formula, symmetry, theory, remark, result
Ga6P4AsSb, P3m1, r2SCAN, doubtful, lattice contribution to the c-axis thermal conductivity at 300 K 14.14 W m-1 K-1
trigonal HgZn3S4, P3m1, PBEsol, doubtful: two programs disagree under PBEsol, lattice contribution to the c-axis thermal conductivity at 300 K 1.912 W m-1 K-1; directionally averaged lattice thermal conductivity at 300 K without isotope scattering 4.111 W m-1 K-1